crystal & space group & method & result \\
\hline
Na$_3$Sr(BO$_3$)$_2$ & P$\bar{3}$m1, no. 164 & DFT-r2SCAN & oxygen site moment 0.12 Bohr magnetons \\
Cs$_2$YPuS$_4$ & P2/m, no. 10 & r2SCAN+rVV10 & plutonium site moment 4.73 Bohr magnetons \\
C$_8$H$_{24}$F$_6$N$_2$Tc & R$\bar{3}$, no. 148 & r2SCAN+rVV10 & technetium site moment 1.73 Bohr magnetons; fluorine site moment 0.07 Bohr magnetons \\
NpP$_2$S$_7$ & Fddd, no. 70 & r2SCAN+rVV10 & neptunium site moment 2.97 Bohr magnetons \\
Y$_2$CoPtO$_6$ & P2$_1$/c, no. 14 & r2SCAN+U & cobalt site moment 2.56 Bohr magnetons; platinum site moment 0.04 Bohr magnetons \\
FrK$_2$CrO$_4$ & I$\bar{4}$2m, no. 121 & r2SCAN+U & chromium site moment 0.78 Bohr magnetons \\
MnNbCl6 & C2/c & r2SCAN+U+rVV10 & manganese site moment 4.44 Bohr magnetons; niobium site moment -0.61 Bohr magnetons \\